First-principles data

Crystal, Space group, Theory, Remark, Result
Ba2 S3 Sr1, P-3m1, optB88-vdW, -, cell volume V 185.0 Å³; number of formula units Z 1; volume per atom 30.84 Å³
Cu2Sb-type MnAlGe, -, HSE, doubtful, cell volume V 99.14 Å³; number of formula units Z 2
Br1 I2 Pb1 Rb1, Pmmm, PBEsol+D3(BJ), -, volume of the conventional unit cell (Z = 1) 203.0 Å³
Br6 Hg3 Se2 Zr1, P21/c, r2SCAN+rVV10, -, volume of the unit cell 713.0 Å³; number of formula units Z 2
SiBCNH3Cl5, P21/m, r2SCAN+rVV10, -, volume of the unit cell 422.2 Å³; number of atoms in the cell 24; volume per atom 17.59 Å³
Cd3 S1 Se5 Sn2 Zn1, P3m1, PET-OMAD-S (machine-learned potential), -, conventional cell volume 342.8 Å³; number of formula units Z 1
As4 Ga2 In3 P1, Cm, SCAN+rVV10, doubtful: the cell isn't fully relaxed, unit cell volume 503.7 Å³; number of atoms in the cell 20; volume per atom 25.19 Å³
Mg5 Ti1 Zr4, P4/mmm, GGA-PBEsol, -, unit cell volume (10 atoms) 206.7 Å³
Hf1 Nb1, P21/m, HSE, -, volume of the conventional unit cell (4 atoms) 80.79 Å³
Bi2 Ga1 In1 O8, P-1, LDA, -, volume of the unit cell (12 atoms) 151.0 Å³; volume per atom 12.59 Å³
Hg5 S1 Se7 Zn3, R3m, GGA-PBEsol, -, volume of the conventional unit cell (hexagonal axes) 1249 Å³; number of atoms in the cell 48
K1 Lu1 Se3 Zn1, Cmcm, HSE, -, volume of the unit cell 656.6 Å³; number of formula units Z 4; volume per atom 27.36 Å³